monoclinic NbBi₃O₅ [Pc, no. 7]
functional: r²SCAN+rVV10
unit cell volume (Z = 2): 306.0 Å³